r2SCAN run on GaNi₃Y₂ (P6₃/mmc) finished: occupation n_4p per Ga atom = 2.6, occupied Ga 4p band center relative to the Fermi level = -2.88 eV
rSCAN run on MnZr₃O (Pm3̄m) finished: near-Fermi-level density of states (DOS, window half-width ≈ 0.2 eV) = 0.738 states/eV per atom, DOS spin polarization near EF = -33.10 %, maximum spin magnetic moment on a single atom = 3.871 Bohr magnetons
r²SCAN+U run on Ni₃Cd₂O₈ (C2/m) finished: κL along a at room temperature (BTE, r2SCAN+U) = 10.71 W/mK, b-axis lattice thermal conductivity κl at room temperature from Boltzmann transport theory at the r²SCAN+U level = 12.88 W/mK, c-axis lattice thermal conductivity at room temperature from the Boltzmann transport equation with r2SCAN+U = 14.92 W/mK, phonon thermal conductivity κph in the direction where it is highest, from the Boltzmann equation with r2SCAN+U at room temperature = 14.94 W/mK, r2SCAN+U BTE phonon MFP at 50% thermal conductivity accumulation at room temperature = 73.2 nm, r2SCAN+U BTE mean phonon thermal conductivity at room temperature neglecting phonon-isotope scattering = 12.89 W/mK
r²SCAN+rVV10 with HSE06 band edges run on Au₂Se₃O₁₀ (Cmc2₁), point defect N_{O}, 8b (0.17, 0.28, 0.54) (remark: further charges may be stable) finished: E(0/+) - E_VBM = 1.75 eV, E_CBM - E(0/+) = 0.92 eV
r²SCAN+rVV10 run on MgCu₂Lu₂S₅ (Cmcm) finished: net magnetic moment μ = 0.00 μB/atom
SOGGA run on Ga₃PdSc₂ (P6₃/mmc) finished: near-Fermi-level density of states (DOS, window half-width ≈ 0.4 eV) = 0.779 states/eV per atom
r²SCAN+rVV10 run on C₁₁H₁₄Ag₂I₃NS₂ (P1̄) finished: occupation n_1s per H atom = 0.6, centroid of the occupied H 1s PDOS (E_VBM = 0) = -5.81 eV, occupation n_3p per S atom = 3.7, centroid of the occupied S 3p PDOS (E_VBM = 0) = -4.41 eV, occupation n_5p per I atom = 5.5, centroid of the occupied I 5p PDOS (E_VBM = 0) = -1.50 eV
r²SCAN+rVV10 run on Au₃F₈(100) slab (P2₁/c), F-terminated, with F, F and Au beneath finished: mean tensile surface stress (τ11 + τ22)/2 = 0.2 N/m
HSE06 + SOC run on Mg3ZnSe4 (P-43m), electrons finished: Seebeck coefficient S at T = 600 K and doping concentration 1e+18 cm⁻³ = -372 μV/K, Seebeck coefficient S at T = 600 K and doping concentration 1e+19 cm⁻³ = -186 μV/K, Seebeck coefficient S at T = 600 K and doping concentration 1e+20 cm⁻³ = -58 μV/K
r2SCAN run on Sc2Mg3Ga3 (Pm) finished: average QTAIM charge of Sc = 1.31 e, average QTAIM charge of Mg = 1.28 e, average QTAIM charge of Ga = -2.15 e
r2SCAN run on Hf2MnFe5B2 (P4/mbm) finished: worst-axis ρ0λ = 43.0 ×10⁻¹⁶ Ω m², degree of spin polarization of the current = 45 %
r2SCAN run on Ti7TaN8 (Fm-3m), neutral N vacancy, N-rich finished: ΔEf = 2.83 eV
r²SCAN+rVV10 run on MgN₂Cl₂ (C2/m) finished: average QTAIM charge of Mg = 1.74 e, average QTAIM charge of N = 0.00 e, average QTAIM charge of Cl = -0.86 e
HSE06 run on Pm₂LaRb₃O₆ (C2/m) (remark: 4f levels left out) finished: calculated Eg^dir = 4.91 eV
r²SCAN+rVV10 run on K6CaCl8 (Fm-3m) finished: energy spacing of the two uppermost valence bands = 0.00 eV
r²SCAN with HSE06 band edges run on Ga₂SrSi₂O₈ feldspar, point defect Ga_{Sr} finished: no-phonon line energy for hole trapping by the defect in charge state -1 = 3.09 eV, reorganization energy for hole capture by the q = -1 defect = 1.74 eV, average phonon energy for hole capture in charge state -1 = 41 meV, classical barrier ΔEb for non-radiative hole capture in the -1 charge state = 0.26 eV, vertical emission energy for radiative hole capture by the -1 state = 1.35 eV, 300 K emission peak width (FWHM) for capture of a VBM hole by the -1 charge state = 0.77 eV